Computed values

When orthorhombic CsH2F [Pmmn, #59] is calculated with r²SCAN+rVV10, the cell volume is 145.1 Å³, the number of atoms in the cell is 8 and the volume per atom is 18.14 Å³.
We ran r2SCAN on monoclinic Mn2As [Pm, #6] and found that its cell volume is 138.0 Å³, its number of formula units Z is 3 and its volume per atom is 15.33 Å³.
We ran r2SCAN on orthorhombic NpSi [Cmcm, #63] and found that its cell volume is 281.2 Å³ and its number of formula units Z is 8.
When cubic IrRhZnGa [F-43m, #216] is calculated with SCAN+rVV10, the cell volume is 210.3 Å³, the number of atoms in the cell is 16 and the volume per atom is 13.14 Å³.
When orthorhombic BaNiMn2O6 [Cmcm, #63] is calculated with PBE, the cell volume is 545.6 Å³ and the number of formula units Z is 4.
We ran r2SCAN on monoclinic TeO2 [P21, #4] and found that its cell volume (12 atoms) is 190.7 Å³ and its volume per atom is 15.89 Å³.
When hexagonal GaN [P-6m2, #187] is calculated with revTPSS, the cell volume (Z = 1) is 20.00 Å³.
We ran r2SCAN on CaRh3Si2 [Imma] and found that its cell volume is 380.9 Å³ and its number of atoms in the cell is 24.
When monoclinic GeSi2O6 [C2, #5] is calculated with r2SCAN, the cell volume is 232.4 Å³ and the number of atoms in the cell is 18.
We ran r2SCAN on orthorhombic Hf2CSi [Pmmn, #59] and found that its cell volume (Z = 2) is 125.3 Å³ and its volume per atom is 15.66 Å³.
When trigonal SnGeSi4 [P3m1, #156] is calculated with PET-MAD-S 1.6 (machine-learned potential), the cell volume is 137.0 Å³ and the number of atoms in the cell is 6.
We ran r2SCAN on hexagonal Nb2Mn3Al [P63/mmc, #194] and found that its cell volume (Z = 2) is 172.0 Å³.
We ran r2SCAN on B7As3Bi4 [R3m] and found that its cell volume (hexagonal axes) is 739.6 Å³ and its number of formula units Z is 3.
When body-centered cubic Ni is calculated with LDA, the cell volume is 20.31 Å³ and the number of atoms in the cell is 2.
We ran PBEsol on trigonal CsRbNa2Be2F8 [P3, #143] and found that its cell volume is 238.6 Å³ and its number of atoms in the cell is 14.
We ran r2SCAN on HfZr2InC [P4/mmm] and found that its cell volume is 93.90 Å³ and its number of formula units Z is 1.